Task: estimate the the study of a defect in DD-RSH-CAM (with r2SCAN's lattice and size correction) result for interstitial H in Ta2SiO7 (space group C2/c, monoclinic).
Answer: depth of the defect donor level below the conduction band edge (DD-RSH-CAM functional) 1.13 eV, DD-RSH-CAM acceptor ionisation energy of the defect, measured from the valence band edge 5.47 eV, DD-RSH-CAM energy separation between the deepest defect level and the nearer of the VBM and CBM 1.13 eV and ΔE_form(H_i, q = +1, E_F = E_VBM) from DD-RSH-CAM with a H2(g) reservoir -3.74 eV